Calculated properties

Crystal; Space group; System; experimental value; Method; Result
Ba3ZrO5; C2; -; -; PET-MAD, harmonic, on a structure that the potential relaxed and DFT didn't; "ratio of the lowest phonon gap's upper edge to its lower (1 if there is no gap) by a learned potential 1.03; zero-point energy by a learned potential 43.9 meV per atom; vibrational entropy at 298 K by a learned potential 262.8 J/(mol K)"
NiHf₆Sb₂; P-62m, no. 189; -; -; r2SCAN; "energy above hull 0.0 meV/atom; cohesive energy 5.87 eV/atom; states at Fermi level 0.54 per eV per atom; unenhanced Sommerfeld coefficient 11.52 mJ/(mol K²); density 12.36 g/cm³; formation energy with spin-orbit coupling -0.553 eV/atom"
MoMnF₆; P-1, no. 2; -; -; r²SCAN+U; "isochoric heat capacity (50 K) 39.2 J/(mol K); isochoric heat capacity (100 K) 89.6 J/(mol K); isochoric heat capacity (200 K) 143.2 J/(mol K); isochoric heat capacity (298 K) 168.0 J/(mol K); isochoric heat capacity (600 K) 190.4 J/(mol K); isochoric heat capacity (1000 K) 196.0 J/(mol K)"
Cd₇PdSi₈As₄P₁₂; P1, no. 1; -; -; r²SCAN, harmonic; "ratio of the lowest phonon gap's upper edge to its lower (1 if there is no gap) by r2SCAN 1.04; zero-point energy by r2SCAN 45.7 meV per atom; vibrational entropy at 298 K by r2SCAN 896 J/(mol K)"
In₃IrY₄; P4/mmm, no. 123; -; -; r2SCAN; "energy above hull 39 meV/atom; cohesive energy 4.54 eV/atom; states at Fermi level 0.47 per eV per atom; unenhanced Sommerfeld coefficient 8.80 mJ/(mol K²); density 7.44 g/cm³; formation energy with spin-orbit coupling -0.682 eV/atom"
NiZr₃; Pm-3n, no. 223; -; -; PBEsol+DMFT; electronic heat capacity coefficient γ 14.836 mJ/(mol K²)
GeTe2; I-42d; -; -; r²SCAN+rVV10; "isochoric heat capacity (50 K) 37.8 J/(mol K); isochoric heat capacity (100 K) 56.4 J/(mol K); isochoric heat capacity (200 K) 68.7 J/(mol K); isochoric heat capacity (298 K) 72.0 J/(mol K); isochoric heat capacity (600 K) 74.1 J/(mol K); isochoric heat capacity (1000 K) 74.7 J/(mol K)"
zinc-blende beryllium sulfide (BeS); -; -; heat capacity = 34 J/(mol K) (298 K); r²SCAN, quasi-harmonic to first order, at constant pressure, with the electrons' part, if any; heat capacity at constant pressure at 300 K by r2SCAN 36.6 J/(mol K)
UFr₂Te₃; C2/m, no. 12; -; -; r²SCAN+rVV10; "energy above hull 3 meV/atom; states at Fermi level 0.21 per eV per atom; unenhanced Sommerfeld coefficient 3.00 mJ/(mol K²); density 6.55 g/cm³; formation energy with spin-orbit coupling -1.159 eV/atom"
YPt2NiB; P4/mmm; -; -; PBEsol+DMFT; electronic heat capacity coefficient γ 8.330 mJ/(mol K²)
lithium zirconium nitride (Li2ZrN2); P-3m1, no. 164; element: N; -; r²SCAN, harmonic; "ratio of the lowest phonon gap's upper edge to its lower (1 if there is no gap) by r2SCAN 1; zero-point energy by r2SCAN 77.4 meV per atom; vibrational entropy at 298 K by r2SCAN 71.0 J/(mol K); mean frequency of N's vibrations by r2SCAN 475 cm⁻¹; mean force constant of N by r2SCAN 196 N/m; root-mean-square displacement of N along one axis at 0 K by r2SCAN 0.0525 Å"
EuAu2Si2; I4/mmm; -; -; r2SCAN; "energy above hull 0.0 meV/atom; cohesive energy 4.26 eV/atom; states at Fermi level 0.47 per eV per atom; unenhanced Sommerfeld coefficient 5.55 mJ/(mol K²); density 10.41 g/cm³; formation energy with spin-orbit coupling -0.607 eV/atom"